With r²SCAN+U, we obtain for Na<sub>2</sub>CoGeO<sub>4</sub> (space group #31) a shear modulus of 16 GPa and a Young's modulus of 45 GPa.
With r2SCAN, we obtain for intermetallic Ba<sub>3</sub>Au<sub>3</sub>Zn (space group #12) a shear modulus of 12.4 GPa, a Young's modulus of 33.2 GPa, a Poisson ratio of 0.34, a density of 8.07 g/cm³, a hydrostatic bulk modulus of 33.6 GPa and a universal anisotropy index of 0.27.
Calculations on intermetallic DyAuIn (space group #189) with r2SCAN yield a shear modulus of 41.1 GPa, a Young's modulus of 108 GPa, a Poisson ratio of 0.31, a density of 11.6 g/cm³, a hydrostatic bulk modulus of 93.9 GPa and a universal anisotropy index of 2.2.
With r2SCAN, we obtain for intermetallic Mg<sub>2</sub>Au (space group #140) a shear modulus of 24 GPa and a Young's modulus of 64 GPa.
Calculations on intermetallic ZrCoZn<sub>5</sub> (space group #123) with r2SCAN yield a shear modulus of 51.4 GPa, a Young's modulus of 132 GPa, a Poisson ratio of 0.28, a density of 7.16 g/cm³, a hydrostatic bulk modulus of 102 GPa and a universal anisotropy index of 1.3.
Calculations on intermetallic Y<sub>4</sub>PtBi (space group #11) with r2SCAN yield a shear modulus of 25.6 GPa, a Young's modulus of 67.0 GPa, a Poisson ratio of 0.31, a density of 7.39 g/cm³, a hydrostatic bulk modulus of 55.5 GPa and a universal anisotropy index of 1.5.
Calculations on CsKSnSeS<sub>2</sub> (space group #12) with r²SCAN+rVV10 yield a shear modulus of 6.0 GPa, a Young's modulus of 16.1 GPa, a Poisson ratio of 0.34, a density of 3.59 g/cm³, a hydrostatic bulk modulus of 17.0 GPa and a universal anisotropy index of 14.
With r2SCAN, we obtain for intermetallic FePd<sub>5</sub> (space group #189) a shear modulus of 52.2 GPa, a Young's modulus of 143 GPa, a Poisson ratio of 0.37, a density of 11.1 g/cm³, a hydrostatic bulk modulus of 185 GPa and a universal anisotropy index of 0.26.
With r2SCAN, we obtain for holmium oxysulfate (Ho<sub>2</sub>O<sub>2</sub>(SO<sub>4</sub>)) (space group #15) a shear modulus of 55.4 GPa, a Young's modulus of 147 GPa, a Poisson ratio of 0.32, a density of 7.34 g/cm³, a hydrostatic bulk modulus of 139 GPa and a universal anisotropy index of 0.66.
With r2SCAN, we obtain for hafnium zirconium oxide (HfZrO) (space group #14) a shear modulus of 111 GPa, a Young's modulus of 275 GPa, a Poisson ratio of 0.24, a density of 10.2 g/cm³, a hydrostatic bulk modulus of 174 GPa and a universal anisotropy index of 0.01.
With r2SCAN, we obtain for intermetallic TiGa<sub>2</sub>Al (space group #119) a shear modulus of 89.4 GPa, a Young's modulus of 213 GPa, a Poisson ratio of 0.19, a density of 5.75 g/cm³, a hydrostatic bulk modulus of 115 GPa and a universal anisotropy index of 0.40.
Calculations on intermetallic Ag<sub>5</sub>Al<sub>6</sub> (space group #8) with r2SCAN yield a shear modulus of 30.1 GPa, a Young's modulus of 82.0 GPa, a Poisson ratio of 0.36, a density of 6.44 g/cm³, a hydrostatic bulk modulus of 99.6 GPa and a universal anisotropy index of 0.41.